{"formula": "GaAs0.8125P0.1875/Hg0.25Zn0.1875Mg0.5625S on GaAs(110)", "xc": "HSE06 with spin–orbit coupling", "valence-band offset (GaAs0.8125P0.1875 minus Hg0.25Zn0.1875Mg0.5625S) [eV]": 1.70, "calculated Eg(GaAs0.8125P0.1875) [eV]": 1.43, "calculated Eg(Hg0.25Zn0.1875Mg0.5625S) [eV]": 2.76}
{"formula": "Co3Ni2Si5", "sg": "P4/mmm, tetragonal", "xc": "PET-OMat-S (machine-learned potential)", "remark": "without LO-TO splitting", "highest Γ-point phonon frequency [cm-1]": 361}
{"formula": "La2Pd3ZnGa4", "sg": "P-4m2, tetragonal", "xc": "DFT-r2SCAN", "shortest Pd–Ga distance [Å]": 2.50, "shortest Zn–Ga distance [Å]": 2.56, "shortest La–Ga distance [Å]": 3.33}
{"formula": "RbCdCl3", "sg": "Pm-3m, cubic", "case": "on the lattice of RbMnCl3", "xc": "MACE-MPA-0 (machine-learned potential)", "bulk modulus [GPa]": 51}
{"formula": "CdCo3O4", "sg": "R3m", "xc": "HISS", "remark": "not the ground state", "largest atomic spin magnetic moment [μ_B]": 2.619}
{"formula": "NiS6Br2", "sg": "P-1, triclinic", "xc": "r2SCAN+rVV10", "ΔE_hull [meV/atom]": 97, "energy of cohesion [eV atom⁻¹]": 3.06, "density [g/cm³]": 3.35}
{"formula": "BiAlAsO6", "sg": "P-31c, trigonal", "case": "conduction electrons", "xc": "HSE06 with spin–orbit coupling", "highest power factor normalised by the relaxation time at room temperature [×10¹⁰ W/(m K² s)]": 16, "highest power factor normalised by the relaxation time at 600 K [×10¹⁰ W/(m K² s)]": 3.6}
{"formula": "RbNaCuP", "sg": "P21/m, monoclinic", "case": "neutral V_P defect, 32-atom cell", "xc": "DD-r2SCANH", "remark": "doubtful: the result may have an error that comes from the set-up or the analysis", "largest atomic spin magnetic moment [μ_B]": 0.025}